Computed values

Crystal  Space group  Theory  EFG tensor eigenvalue V_zz for Y [×10²¹ V/m²]  EFG asymmetry (Y)
SrLa₂YIr  P4/mmm  r2SCAN meta-GGA  -16.7  0.00